| formula | space group | theory | remark | result |
|---|---|---|---|---|
| monoclinic SbB₂O₃F₃ | C2 | r2SCAN+rVV10 | - | cell volume V (Z = 4) 443.9 Å³ |
| trigonal CsNaPtH₆ | P312 | r²SCAN | - | cell volume V (Z = 1) 153.0 Å³ |
| tetragonal CsNa₂PSe₄ | I4̄2m | PET-MAD-S 1.6+D3(BJ) (machine-learned potential) | - | cell volume V (Z = 2) 481.6 Å³; volume per atom 30.10 Å³ |
| trigonal In₂AlAs₃ | P3m1 | GGA-PBEsol | - | cell volume V 316.1 Å³; number of atoms in the cell 12 |
| tetragonal Sr₂ZnF₆ | I4/mmm | PET-MAD-S 1.6 (machine-learned potential) | - | cell volume V 244.8 Å³; number of formula units Z 2 |
| MgZnS2 | Pna21 | r2SCAN+rVV10 | - | cell volume V 334.7 Å³; number of formula units Z 4 |
| CsBeAs | C2/m | r2SCAN+rVV10 | - | cell volume V 342.1 Å³; number of formula units Z 4 |
| tetragonal Mo₂Si | I4/mcm | SCAN | - | cell volume V 172.3 Å³; number of atoms in the cell 12; volume per atom 14.36 Å³ |
| alpha-trisodium phosphate | - | r²SCAN | - | cell volume V (Z = 8) 781.4 Å³; volume per atom 12.21 Å³ |
| CuPt-ordered Ga₂AsSb | - | SevenNet-l3i5 (machine-learned potential) | - | cell volume V (hexagonal axes, 12 atoms) 318.2 Å³; volume per atom 26.52 Å³ |
| tetragonal NbTaSi | I4/mmm | r2SCAN+SOC | - | cell volume V (Z = 4) 200.1 Å³ |
| SrNiO3 | Pnma | MACE-MPA-0 (machine-learned potential) | doubtful | cell volume V 236.3 Å³; number of formula units Z 4 |
| orthorhombic K₃Cu₃Th₂S₇ | Cmcm | rev-vdW-DF2 | - | cell volume V (Z = 4) 1392 Å³; volume per atom 23.20 Å³ |
| monoclinic LaY₃In₄S₁₂ | Pm | r²SCAN | - | cell volume V (20 atoms) 449.4 Å³ |
| TaTiCo2 | P21/m | MACE-MPA-0 (machine-learned potential) | - | cell volume V (Z = 2) 110.2 Å³ |
| hexagonal Hf₃Sn | P6₃/mmc | GGA-PBEsol | - | cell volume V 167.4 Å³; number of formula units Z 2; volume per atom 20.93 Å³ |
| NiCu5 | C2/m | EAM (force field) | - | cell volume V 141.1 Å³; number of atoms in the cell 12 |
| monoclinic IrNi₅ | C2/m | GGA-PBEsol | - | cell volume V (Z = 2) 132.8 Å³ |
| triclinic C₁₄H₆N₂O₄ | P1̄ | r2SCAN+rVV10 | - | cell volume V 498.2 Å³; number of formula units Z 2 |
| tetragonal VW₂ | I4/mmm | MACE-MPA-0 (machine-learned potential) | - | cell volume V 91.58 Å³; number of formula units Z 2 |
| HfTiFe10 | C2/m | GGA-PBEsol | doubtful: it relaxed to a cell whose proportions differ from the given one's by over 8% | cell volume V 284.5 Å³; number of formula units Z 2 |
| orthorhombic KScTi₂O₆ | Pmm2 | GGA-PBEsol | - | cell volume V 123.0 Å³; number of atoms in the cell 10 |
| monoclinic Ba₂PdPtH₈ | C2/m | PET-MAD-S 1.6 (machine-learned potential) | - | cell volume V 338.5 Å³; number of atoms in the cell 24 |
| trigonal Rb₃KAu₂H₆ | P3̄m1 | r²SCAN | - | cell volume V (12 atoms) 269.9 Å³; volume per atom 22.49 Å³ |